DFT results

According to hybrid DFT (HSE06), LiCoFeO3 (lithium cobalt iron oxide) [C2, No. 5] (remark: another spin order may be lower) has a magnetic moment of 1.00 μB per formula unit.
At the r2SCAN+rVV10 level, Eu2CuTe4 (europium copper telluride) [P-4m2, No. 115] shows a magnetic moment of 13.4 μB per formula unit.
According to r2SCAN+rVV10, CsYMgSe3 (cesium yttrium magnesium selenide) [Cmcm, No. 63] has a magnetic moment of 0.00 μB per formula unit.
According to DFT (r2SCAN), the Ti-Mo-Cu compound Ti4MoCu3 [P4/mmm, No. 123] (remark: other calculations of this phase find no net moment) has a magnetic moment of 2.27 μB per formula unit.
At the DFT (r2SCAN) level, CGdGeRu2 [Cmcm, No. 63] shows a magnetic moment of 0.00 μB per formula unit.
According to DFT-LDA, MnS2 (manganese sulfide) [Pa-3, No. 205] (remark: other calculations of this phase find no net moment) has a magnetic moment of 1.00 μB per formula unit.
At the DFT (PBE) level, Cs5GdO4 (cesium gadolinium oxide) [C2, No. 5] shows a magnetic moment of 7.0 μB per formula unit.
According to r2SCAN+rVV10, α-O5Te2Tl2 has a magnetic moment of 0.00 μB per formula unit.
At the DFT (r2SCAN) level, BrH4Li3N2 [Immm, No. 71] shows a magnetic moment of 0.00 μB per formula unit.
According to DFT (r2SCAN), AlGa2GeOsTc [C2, No. 5] has a magnetic moment of 0.00 μB per formula unit.
At the DFT (r2SCAN) level, BiLiMg7O16Sn3 [P2, No. 3] shows a magnetic moment of 0.00 μB per formula unit.
At the DFT (r2SCAN) level, O8PuS2Tl [C2/m, No. 12] shows a magnetic moment of 5.00 μB per formula unit.
According to DFT (r2SCAN), CuSbSe2 [P3m1, No. 156] has a magnetic moment of 0.00 μB per formula unit.
According to MN15-L, the Ta-Rh-Au-Mn compound TaRhAuMn [I-4m2, No. 119] has a magnetic moment of 0.00 μB per formula unit.
According to DFT (r2SCAN), TaVAl2B8 [Pmma] has a magnetic moment of 0.00 μB per formula unit.
At the r2SCAN+rVV10 level, InCrO3 (indium chromium oxide) [R3c, No. 161] shows a magnetic moment of 3.0 μB per formula unit.
According to DFT (r2SCAN), Ba4Y2Cu6O13 [Fmmm] has a magnetic moment of 0.00 μB per formula unit.
According to r2SCAN+rVV10, P4SY5 [I4/m, No. 87] has a magnetic moment of 0.00 μB per formula unit.
According to DFT (r2SCAN), Tl2Hg(SeO3)2 [R-3m] has a magnetic moment of 0.00 μB per formula unit.
At the DFT (r2SCAN) level, Mn2FeAlC [P4/mmm] shows a magnetic moment of 0.00 μB per formula unit.
According to DFT (PBE), Li3Cu5Hf2S8 (lithium copper hafnium sulfide) [I-4m2, No. 119] has a magnetic moment of 0.00 μB per formula unit.
At the DFT (r2SCAN) level, LiNbO3-type MgO3Sn shows a magnetic moment of 0.00 μB per formula unit.
According to r2SCAN+rVV10, the Ba-Zn-Bi compound Ba2ZnBi2 [Ibam, No. 72] has a magnetic moment of 0.00 μB per formula unit.
According to r2SCAN+U, Cr3V16O18F2 [P-1] has a magnetic moment of 4.00 μB per formula unit.
According to r2SCAN+rVV10, Cs8In27Sb19 [R3] has a magnetic moment of 0.00 μB per formula unit.
At the DFT-LDA level, VSn2I6 (vanadium tin iodide) [C2/m, No. 12] shows a magnetic moment of 3.00 μB per formula unit.
At the DFT (PBE) level, Sc2TiBiO6 (scandium titanium bismuth oxide) [R3, No. 146] (remark: another spin order may be lower) shows a magnetic moment of 0.81 μB per formula unit.
According to DFT (r2SCAN), CuFeSe2 (copper iron selenide) [P-42m, No. 111] has a magnetic moment of 0.00 μB per formula unit.
According to DFT (r2SCAN), ZrFe3 [P63/mmc] has a magnetic moment of 6.51 μB per formula unit.
According to DFT (r2SCAN), LiCuO (lithium copper oxide) [F-43m, No. 216] has a magnetic moment of 0.00 μB per formula unit.
At the DFT (r2SCAN) level, Ba3SrZr2Nb2O12 [P-3] shows a magnetic moment of 0.00 μB per formula unit.
According to r2SCAN+rVV10, Y8BiSb5 [I-4] has a magnetic moment of 5.30 μB per formula unit.